Computed values

(011)-oriented β-copper divanadate surface (C2/c), outermost layer O, subsurface O and 3 O by r2SCAN meta-GGA => local magnetic moment of the topmost Cu atoms 0.59 μ_B
AgNb4P2S20 (C2/c) by r2SCAN+rVV10 => magnetic moment per atom 0.04 μ_B/atom
Ba2SnSbTe5 (Cmc21) by r2SCAN+rVV10 => electronic density of states N(EF) with SO coupling 0.25 per eV per atom
Pt3AuB (C2/m) by r2SCAN meta-GGA => interband part of Im ε(ω) at a photon energy of 0.5 eV 71, interband part of Im ε(ω) at a photon energy of 0.75 eV 52, interband part of Im ε(ω) at a photon energy of 1 eV 33, interband part of Im ε(ω) at a photon energy of 1.25 eV 25, interband part of Im ε(ω) at a photon energy of 1.5 eV 20, interband part of Im ε(ω) at a photon energy of 2 eV 16
(001)-oriented CaIn2Ir4Sn4 surface (I-42m), 14.5 Å film by HSE06 hybrid DFT => DOS near EF (about ±0.2 eV) 0.364 states/eV per atom
Ti3Al0.25Ge0.75C2 (P63/mmc), random alloy by r2SCAN meta-GGA => avg. NN spacing (Ti–Al) 2.80 angstrom, avg. NN spacing (Ti–Ge) 2.77 angstrom, mean nearest-neighbour Al–Al distance 3.04 angstrom, avg. NN spacing (Al–Ge) 3.04 angstrom, mean nearest-neighbour Ge–Ge distance 3.12 angstrom
C14H13NO4S (P21) by r2SCAN+rVV10 => N 2p electron count per atom (filled states) 3.9, normalized first moment of the occupied N 2p projected density of states about the VBM -5.15 eV, S 3p electron count per atom (filled states) 1.6, normalized first moment of the occupied S 3p projected density of states about the VBM -7.65 eV
GaPbIO6 (P312) by GGA-PBEsol => static εr 17.1
Ca3Y (P4/nmm), neutral yttrium-site vacancy (V_Y), 32-atom cell by GAM => DOS near EF (about ±0.4 eV) 1.302 states/eV per atom
PrRhIn (P-62m) by r2SCAN meta-GGA => interband part of Im ε(ω) at a photon energy of 0.5 eV 96, interband part of Im ε(ω) at a photon energy of 0.75 eV 57, interband part of Im ε(ω) at a photon energy of 1 eV 32, interband part of Im ε(ω) at a photon energy of 1.25 eV 27, interband part of Im ε(ω) at a photon energy of 1.5 eV 19, interband part of Im ε(ω) at a photon energy of 2 eV 17
Ca2Ag2In (C2/c) by r2SCAN meta-GGA => unscreened Drude plasma energy 3.81 eV, minimum unscreened plasma energy over polarizations 3.06 eV, lowest bulk plasmon energy 3.29 eV, transparency bandwidth above the plasmon resonance 0.00 eV, negative of the ratio of the real to the imaginary part of the permittivity at 633 nm 1.0, solar absorptivity of the opaque material 30 %
Pd4Ag4Au5 (I4/m) by r2SCAN meta-GGA => interband part of Im ε(ω) at a photon energy of 3 eV 9.1, interband part of Im ε(ω) at a photon energy of 5 eV 4.7